Simulation summary

Crystal, Symmetry, Theory, Result, measured
AuGeSe3, No. 12, r2SCAN+rVV10, G 11.3 GPa; modulus of elasticity in tension 30.0 GPa; Poisson's ratio (μ) 0.33; volumetric mass density 6.66 g/cm3; bulk modulus −V(∂P/∂V) 24.7 GPa; universal anisotropy index A^U 3.9, -
Ba4GeO3, No. 11, r2SCAN, G 22 GPa; modulus of elasticity in tension 58 GPa, -
TiPdSi, No. 62, r2SCAN, G 94 GPa; modulus of elasticity in tension 241 GPa, -
CuPt2Se4, P2/m, r2SCAN+rVV10, G 34 GPa; modulus of elasticity in tension 90 GPa, -
HfZr4N, C2/c, r2SCAN, G 60.6 GPa; modulus of elasticity in tension 156 GPa; Poisson's ratio (μ) 0.29; volumetric mass density 7.74 g/cm3; bulk modulus −V(∂P/∂V) 121 GPa; universal anisotropy index A^U 0.13, -
CrMoN2, No. 194, r2SCAN, G 165 GPa; modulus of elasticity in tension 413 GPa; Poisson's ratio (μ) 0.25; volumetric mass density 7.67 g/cm3; bulk modulus −V(∂P/∂V) 272 GPa; universal anisotropy index A^U 0.37, -
CsSb(SO4)2, No. 19, r2SCAN, G 12.6 GPa; modulus of elasticity in tension 31.8 GPa; Poisson's ratio (μ) 0.26; volumetric mass density 3.88 g/cm3; bulk modulus −V(∂P/∂V) 19.7 GPa; universal anisotropy index A^U 1.0, -
Ru2ZnSn, No. 225, r2SCAN, G 88.3 GPa; modulus of elasticity in tension 231 GPa; Poisson's ratio (μ) 0.31; volumetric mass density 10.8 g/cm3; bulk modulus −V(∂P/∂V) 203 GPa; universal anisotropy index A^U 0.44, -
CaSnN2, No. 227, r2SCAN, G 104 GPa; modulus of elasticity in tension 256 GPa, -
SrCa6Ag2, No. 12, r2SCAN, G 7.0 GPa; modulus of elasticity in tension 18.9 GPa; Poisson's ratio (μ) 0.35; volumetric mass density 2.74 g/cm3; bulk modulus −V(∂P/∂V) 19.6 GPa; universal anisotropy index A^U 2.9, -
SrNi2B2C, No. 139, r2SCAN, G 72.3 GPa; modulus of elasticity in tension 187 GPa; Poisson's ratio (μ) 0.29; volumetric mass density 5.72 g/cm3; bulk modulus −V(∂P/∂V) 151 GPa; universal anisotropy index A^U 0.13, -
Sr2BiAs2, No. 127, r2SCAN+rVV10, G 24.4 GPa; modulus of elasticity in tension 62.8 GPa; Poisson's ratio (μ) 0.29; volumetric mass density 6.25 g/cm3; bulk modulus −V(∂P/∂V) 48.7 GPa; universal anisotropy index A^U 0.44, -
Cu4SbP10, R3m, r2SCAN, G 53 GPa; modulus of elasticity in tension 131 GPa, -
Mn2Fe3Al3, No. 71, r2SCAN, G 45 GPa; modulus of elasticity in tension 119 GPa, -
kagome FeGe, -, r2SCAN, G 66 GPa; modulus of elasticity in tension 165 GPa, -
Hg8Cd23ReTe32, No. 111, r2SCAN+rVV10, G 13 GPa; modulus of elasticity in tension 36 GPa, -
Ag3Sn, No. 194, r2SCAN, G 24.2 GPa; modulus of elasticity in tension 66.4 GPa; Poisson's ratio (μ) 0.38; volumetric mass density 9.74 g/cm3; bulk modulus −V(∂P/∂V) 88.6 GPa; universal anisotropy index A^U 0.16, "Ag3Sn (Cu3Ti type (oP8), Pmmn): density 9.93 g/cm³; Ag3Sn (Pmmn): Young's modulus 78.9 GPa (nanoindentation)"
Zn2GaCr3Se8, No. 166, r2SCAN, G 37.4 GPa; modulus of elasticity in tension 96.4 GPa; Poisson's ratio (μ) 0.29; volumetric mass density 5.55 g/cm3; bulk modulus −V(∂P/∂V) 76.3 GPa; universal anisotropy index A^U 0.41, -
ErNi2Al3, No. 191, r2SCAN, G 80.7 GPa; modulus of elasticity in tension 200 GPa; Poisson's ratio (μ) 0.24; volumetric mass density 6.56 g/cm3; bulk modulus −V(∂P/∂V) 126 GPa; universal anisotropy index A^U 0.06, -
Zn5TeSe4, No. 82, r2SCAN+rVV10, G 29 GPa; modulus of elasticity in tension 75 GPa, -
NaZnSb, No. 62, r2SCAN, G 23 GPa; modulus of elasticity in tension 58 GPa, -
Ti3RhPdIn3, No. 174, r2SCAN, G 52.7 GPa; modulus of elasticity in tension 138 GPa; Poisson's ratio (μ) 0.31; volumetric mass density 8.09 g/cm3; bulk modulus −V(∂P/∂V) 122 GPa; universal anisotropy index A^U 0.27, -
Ba3Nb4O12, No. 229, r2SCAN, G 114 GPa; modulus of elasticity in tension 286 GPa; Poisson's ratio (μ) 0.25; volumetric mass density 6.09 g/cm3; bulk modulus −V(∂P/∂V) 192 GPa; universal anisotropy index A^U 0.14, -
ZnZrN2, No. 141, r2SCAN, G 87 GPa; modulus of elasticity in tension 226 GPa, -
KTaV2O8, No. 62, r2SCAN, G 18.3 GPa; modulus of elasticity in tension 44.8 GPa; Poisson's ratio (μ) 0.22; volumetric mass density 4.10 g/cm3; bulk modulus −V(∂P/∂V) 20.9 GPa; universal anisotropy index A^U 4.6, -
BaMg2Al, No. 63, r2SCAN, G 18.8 GPa; modulus of elasticity in tension 46.0 GPa; Poisson's ratio (μ) 0.22; volumetric mass density 2.88 g/cm3; bulk modulus −V(∂P/∂V) 26.6 GPa; universal anisotropy index A^U 0.91, -
ScHfRhIr, No. 216, r2SCAN, G 28.4 GPa; modulus of elasticity in tension 81.1 GPa; Poisson's ratio (μ) 0.43; volumetric mass density 12.7 g/cm3; bulk modulus −V(∂P/∂V) 185 GPa; universal anisotropy index A^U 14, -
BeInAlS4, No. 82, r2SCAN+rVV10, G 30 GPa; modulus of elasticity in tension 76 GPa, -
Sc2Mg2Ag, No. 139, r2SCAN, G 31 GPa; modulus of elasticity in tension 80 GPa, -
Mg2PdCu, P4/mmm, r2SCAN, G 34.8 GPa; modulus of elasticity in tension 92.4 GPa; Poisson's ratio (μ) 0.33; volumetric mass density 5.85 g/cm3; bulk modulus −V(∂P/∂V) 89.7 GPa; universal anisotropy index A^U 3.4, -
Zr3GeSi, Cmmm, r2SCAN, G 89.6 GPa; modulus of elasticity in tension 220 GPa; Poisson's ratio (μ) 0.23; volumetric mass density 6.51 g/cm3; bulk modulus −V(∂P/∂V) 133 GPa; universal anisotropy index A^U 0.26, -
huntite-type HoAl3(BO3)4, -, r2SCAN, G 92.6 GPa; modulus of elasticity in tension 242 GPa; Poisson's ratio (μ) 0.31; volumetric mass density 4.46 g/cm3; bulk modulus −V(∂P/∂V) 198 GPa; universal anisotropy index A^U 0.82, -